Simulation summary

Task: estimate the r2SCAN+rVV10 result for the barium palladium bismuth oxide Ba₇PdBi₂O₂ (I4/mmm).
Answer: electrons per atom (filled shells, Ba 5p) 5.9, band centre from the Fermi level (filled shells, Ba 5p) -14.47 eV, electrons per atom (filled shells, Pd 4d) 9.7, band centre from the Fermi level (filled shells, Pd 4d) -2.34 eV, electrons per atom (filled shells, Bi 6s) 1.8 and band centre from the Fermi level (filled shells, Bi 6s) -10.52 eV

Q: What does r²SCAN give for the La-Fe-Co compound La₂Fe₄Co₁₃ (R3m)?
A: The electrons per atom (filled shells, La 5d) is 2.6, the band centre from the Fermi level (filled shells, La 5d) is -2.71 eV, the electrons per atom (filled shells, La 4f) is 0.2, the band centre from the Fermi level (filled shells, La 4f) is -1.90 eV, the electrons per atom (filled shells, Fe 3d) is 6.7 and the band centre from the Fermi level (filled shells, Fe 3d) is -3.08 eV.

Q: What does r2SCAN+U give for Ag2CoPdF6 (P-1)?
A: The electrons per atom (filled shells, Ag 4d) is 9.9, the band centre from the valence band top (filled shells, Ag 4d) is -1.32 eV, the electrons per atom (filled shells, Co 3d) is 7.1, the band centre from the valence band top (filled shells, Co 3d) is -2.50 eV, the electrons per atom (filled shells, Pd 4d) is 8.4 and the band centre from the valence band top (filled shells, Pd 4d) is -2.07 eV.

Task: estimate the r²SCAN result for the hafnium palladium germanide HfPdGe (P6̄2m).
Answer: electrons per atom (filled shells, Hf 5d) 3.0, band centre from the Fermi level (filled shells, Hf 5d) -2.71 eV, electrons per atom (filled shells, Pd 4d) 9.2, band centre from the Fermi level (filled shells, Pd 4d) -3.76 eV, electrons per atom (filled shells, Ge 4s) 1.3 and band centre from the Fermi level (filled shells, Ge 4s) -9.54 eV

Task: estimate the r²SCAN result for La₂Ge₂Si (C2/m).
Answer: electrons per atom (filled shells, La 5d) 2.2, band centre from the Fermi level (filled shells, La 5d) -2.29 eV, electrons per atom (filled shells, La 4f) 0.2, band centre from the Fermi level (filled shells, La 4f) -1.52 eV, electrons per atom (filled shells, Ge 4s) 1.3 and band centre from the Fermi level (filled shells, Ge 4s) -8.71 eV

Task: estimate the r²SCAN result for Tl3AsO4 (P63).
Answer: electrons per atom (filled shells, As 4p) 1.2, band centre from the valence band top (filled shells, As 4p) -4.89 eV, electrons per atom (filled shells, O 2p) 4.9 and band centre from the valence band top (filled shells, O 2p) -2.73 eV

Task: estimate the r²SCAN result for the Sc-Pt compound ScPt₂ (I4₁/amd).
Answer: electrons per atom (filled shells, Sc 3d) 1.8, band centre from the Fermi level (filled shells, Sc 3d) -3.11 eV, electrons per atom (filled shells, Pt 5d) 9.0 and band centre from the Fermi level (filled shells, Pt 5d) -3.55 eV

Q: What does r²SCAN give for Na₂UGeO₆ (P4₂/m)?
A: The electrons per atom (filled shells, U 6d) is 1.7, the band centre from the valence band top (filled shells, U 6d) is -3.04 eV, the electrons per atom (filled shells, U 5f) is 2.5, the band centre from the valence band top (filled shells, U 5f) is -1.58 eV, the electrons per atom (filled shells, Ge 4s) is 0.6 and the band centre from the valence band top (filled shells, Ge 4s) is -6.35 eV.

Task: estimate the r²SCAN result for the Ti-Cu compound Ti₂Cu (Cmcm).
Answer: electrons per atom (filled shells, Ti 3d) 3.0, band centre from the Fermi level (filled shells, Ti 3d) -1.43 eV, electrons per atom (filled shells, Cu 3d) 9.7 and band centre from the Fermi level (filled shells, Cu 3d) -3.44 eV

Task: estimate the r²SCAN result for Ti2Pd2GaBi (I-42d).
Answer: electrons per atom (filled shells, Ti 3d) 2.8, band centre from the valence band top (filled shells, Ti 3d) -1.60 eV, electrons per atom (filled shells, Pd 4d) 9.2, band centre from the valence band top (filled shells, Pd 4d) -4.02 eV, electrons per atom (filled shells, Ga 4s) 1.3 and band centre from the valence band top (filled shells, Ga 4s) -6.28 eV

Q: What does r²SCAN give for the lanthanum titanium oxide La₂Ti₃O₉ (P2₁)?
A: The electrons per atom (filled shells, La 5d) is 1.1, the band centre from the valence band top (filled shells, La 5d) is -2.23 eV, the electrons per atom (filled shells, La 4f) is 0.2, the band centre from the valence band top (filled shells, La 4f) is -1.33 eV, the electrons per atom (filled shells, Ti 3d) is 2.0 and the band centre from the valence band top (filled shells, Ti 3d) is -2.52 eV.

Q: What does r²SCAN give for Ca2NpN3 (C2/m)?
A: The electrons per atom (filled shells, Np 6d) is 1.9, the band centre from the Fermi level (filled shells, Np 6d) is -3.57 eV, the electrons per atom (filled shells, Np 5f) is 3.7, the band centre from the Fermi level (filled shells, Np 5f) is -1.77 eV, the electrons per atom (filled shells, N 2p) is 4.2 and the band centre from the Fermi level (filled shells, N 2p) is -2.91 eV.

Task: estimate the r²SCAN result for the Sr-Co-Rh-In compound Sr₂CoRhIn₄ (Amm2).
Answer: electrons per atom (filled shells, In 5p) 2.4 and band centre from the Fermi level (filled shells, In 5p) -2.43 eV

Task: estimate the r²SCAN result for the Ca-Cu-Ga compound Ca₂CuGa₃ (Pmm2).
Answer: electrons per atom (filled shells, Cu 3d) 9.8, band centre from the Fermi level (filled shells, Cu 3d) -3.01 eV, electrons per atom (filled shells, Ga 4s) 1.3, band centre from the Fermi level (filled shells, Ga 4s) -6.38 eV, electrons per atom (filled shells, Ga 4p) 2.7 and band centre from the Fermi level (filled shells, Ga 4p) -2.28 eV

Task: estimate the r2SCAN+rVV10 result for PbC12N4H10Br2 (P-1).
Answer: electrons per atom (filled shells, N 2p) 3.4, band centre from the valence band top (filled shells, N 2p) -4.31 eV, electrons per atom (filled shells, H 1s) 0.7, band centre from the valence band top (filled shells, H 1s) -6.40 eV, electrons per atom (filled shells, Br 4p) 5.5 and band centre from the valence band top (filled shells, Br 4p) -1.59 eV

Task: estimate the r²SCAN result for the Sc-Ni-Cu-Al compound Sc₄NiCu₂Al (R3̄m).
Answer: electrons per atom (filled shells, Sc 3d) 1.9, band centre from the Fermi level (filled shells, Sc 3d) -1.92 eV, electrons per atom (filled shells, Ni 3d) 8.9, band centre from the Fermi level (filled shells, Ni 3d) -2.11 eV, electrons per atom (filled shells, Cu 3d) 9.7 and band centre from the Fermi level (filled shells, Cu 3d) -3.33 eV

Q: What does r2SCAN+rVV10 give for Tl5Sb2Br12 (C2/m)?
A: The electrons per atom (filled shells, Tl 6s) is 1.9, the band centre from the valence band top (filled shells, Tl 6s) is -4.35 eV, the electrons per atom (filled shells, Tl 6p) is 0.9, the electrons per atom (filled shells, Sb 5s) is 2.0, the band centre from the valence band top (filled shells, Sb 5s) is -8.56 eV and the electrons per atom (filled shells, Sb 5p) is 2.1.

Q: What does r2SCAN+U give for the neptunium zirconium fluoride NpZr₂F₁₁ (Ibam)?
A: The electrons per atom (filled shells, Np 6d) is 0.9, the band centre from the valence band top (filled shells, Np 6d) is -6.67 eV, the electrons per atom (filled shells, Np 5f) is 4.1, the band centre from the valence band top (filled shells, Np 5f) is -0.14 eV, the electrons per atom (filled shells, Zr 4d) is 1.4 and the band centre from the valence band top (filled shells, Zr 4d) is -7.26 eV.

Task: estimate the r²SCAN result for the yttrium rhodium telluride Y₅Rh₂Te (I4/mcm).
Answer: electrons per atom (filled shells, Y 4d) 2.0, band centre from the Fermi level (filled shells, Y 4d) -1.93 eV, electrons per atom (filled shells, Rh 4d) 8.4, band centre from the Fermi level (filled shells, Rh 4d) -2.51 eV, electrons per atom (filled shells, Te 5s) 1.6 and band centre from the Fermi level (filled shells, Te 5s) -12.57 eV

Q: What does r²SCAN give for the In-Ga-Bi compound InGa₄Bi (P6/mmm)?
A: The electrons per atom (filled shells, Ga 4p) is 2.0, the band centre from the Fermi level (filled shells, Ga 4p) is -3.83 eV, the electrons per atom (filled shells, Bi 6s) is 1.8, the band centre from the Fermi level (filled shells, Bi 6s) is -10.62 eV, the electrons per atom (filled shells, Bi 6p) is 2.7 and the band centre from the Fermi level (filled shells, Bi 6p) is -2.64 eV.

Task: estimate the r²SCAN result for the lanthanum silicide La₄Si₇ (C2/m).
Answer: electrons per atom (filled shells, La 5d) 2.2, band centre from the Fermi level (filled shells, La 5d) -2.60 eV, electrons per atom (filled shells, La 4f) 0.2, band centre from the Fermi level (filled shells, La 4f) -1.77 eV, electrons per atom (filled shells, Si 3p) 2.8 and band centre from the Fermi level (filled shells, Si 3p) -3.51 eV

Task: estimate the r2SCAN+U result for FeTiO3 (Cc).
Answer: electrons per atom (filled shells, Fe 3d) 6.1, band centre from the valence band top (filled shells, Fe 3d) -3.53 eV, electrons per atom (filled shells, Ti 3d) 1.9, band centre from the valence band top (filled shells, Ti 3d) -4.87 eV, electrons per atom (filled shells, O 2p) 5.0 and band centre from the valence band top (filled shells, O 2p) -4.29 eV

Task: estimate the r2SCAN+rVV10 result for C₈H₁₂ClN₃O₃S (P2₁).
Answer: electrons per atom (filled shells, C 2p) 2.5, band centre from the valence band top (filled shells, C 2p) -5.90 eV, electrons per atom (filled shells, H 1s) 0.6, band centre from the valence band top (filled shells, H 1s) -6.31 eV, electrons per atom (filled shells, O 2p) 4.6 and band centre from the valence band top (filled shells, O 2p) -3.75 eV

Task: estimate the r2SCAN+rVV10 result for C5H9Cl2O3V (C2/c).
Answer: electrons per atom (filled shells, O 2p) 4.5, band centre from the valence band top (filled shells, O 2p) -3.17 eV, electrons per atom (filled shells, Cl 3p) 5.4 and band centre from the valence band top (filled shells, Cl 3p) -1.87 eV

Q: What does r²SCAN give for the lanthanum platinum arsenide La₂Pt₃As (Fmmm)?
A: The electrons per atom (filled shells, As 4s) is 1.6, the band centre from the Fermi level (filled shells, As 4s) is -11.47 eV, the electrons per atom (filled shells, As 4p) is 3.6 and the band centre from the Fermi level (filled shells, As 4p) is -3.60 eV.

Q: What does r²SCAN give for the Sr-Mg-Cu compound SrMg₂Cu (Cmcm)?
A: The electrons per atom (filled shells, Cu 3d) is 9.9 and the band centre from the Fermi level (filled shells, Cu 3d) is -2.98 eV.

Q: What does r²SCAN give for the Fe-Pd-Al compound Fe₂PdAl₃ (P4/mmm)?
A: The electrons per atom (filled shells, Fe 3d) is 7.0, the band centre from the Fermi level (filled shells, Fe 3d) is -2.10 eV, the electrons per atom (filled shells, Pd 4d) is 9.4, the band centre from the Fermi level (filled shells, Pd 4d) is -4.18 eV, the electrons per atom (filled shells, Al 3p) is 2.3 and the band centre from the Fermi level (filled shells, Al 3p) is -4.17 eV.

Task: estimate the r²SCAN result for the Mo-Ni-Pd compound MoNi₂Pd (Pmmm).
Answer: electrons per atom (filled shells, Mo 4d) 5.3, band centre from the Fermi level (filled shells, Mo 4d) -3.18 eV, electrons per atom (filled shells, Ni 3d) 8.8, band centre from the Fermi level (filled shells, Ni 3d) -2.05 eV, electrons per atom (filled shells, Pd 4d) 9.3 and band centre from the Fermi level (filled shells, Pd 4d) -3.62 eV

Q: What does r²SCAN give for NaLiGe2F6 (C2/c)?
A: The electrons per atom (filled shells, Ge 4s) is 1.6, the band centre from the valence band top (filled shells, Ge 4s) is -3.89 eV, the electrons per atom (filled shells, Ge 4p) is 1.0, the band centre from the valence band top (filled shells, Ge 4p) is -3.40 eV, the electrons per atom (filled shells, F 2p) is 5.6 and the band centre from the valence band top (filled shells, F 2p) is -4.13 eV.

Q: What does r2SCAN+U give for the strontium tin vanadium oxide SrSnVO₅ (C2/c)?
A: The electrons per atom (filled shells, Sn 5s) is 0.6, the band centre from the valence band top (filled shells, Sn 5s) is -8.35 eV, the electrons per atom (filled shells, Sn 5p) is 0.9, the band centre from the valence band top (filled shells, Sn 5p) is -5.88 eV, the electrons per atom (filled shells, V 3d) is 3.0 and the band centre from the valence band top (filled shells, V 3d) is -4.09 eV.

Task: estimate the r²SCAN result for the lanthanum ytterbium osmium silicide LaYbOs₂Si₂ (P4mm).
Answer: electrons per atom (filled shells, Yb 4f) 13.7, band centre from the Fermi level (filled shells, Yb 4f) -0.37 eV, electrons per atom (filled shells, Os 5d) 7.2, band centre from the Fermi level (filled shells, Os 5d) -2.76 eV, electrons per atom (filled shells, Si 3p) 2.8 and band centre from the Fermi level (filled shells, Si 3p) -3.59 eV

Task: estimate the r²SCAN result for Ba3Cu (P4/mmm).
Answer: electrons per atom (filled shells, Ba 5p) 6.0, band centre from the Fermi level (filled shells, Ba 5p) -14.50 eV, electrons per atom (filled shells, Cu 3d) 9.9 and band centre from the Fermi level (filled shells, Cu 3d) -2.61 eV